First-principles data

According to HSE03, L10 FePt in P4/mmm (at 4 GPa) has a calculated Eg of 0.00 eV.

According to r2SCAN meta-GGA, Sc2WMn5B2 in P4/mbm has a calculated Eg of 0.00 eV.

According to r2SCAN meta-GGA, a (010) slab of IrAsTe (~12 Å thick, outermost Te replaced by Se) has a calculated Eg of 0.96 eV.

According to r2SCAN+rVV10, SiPF7 in P1 has a calculated Eg of 6.46 eV.